Compound	Space group	Theory	Result
rhombohedral VHSeS	R3m	r²SCAN+rVV10	electron mass m* in the basal (ab) plane 0.97 m_0; electron effective mass m_e* along the c direction 1.1 m_0
tetragonal Li2MgGeS4	I-4	r2SCAN	shear modulus 19 GPa; Young's modulus E 49 GPa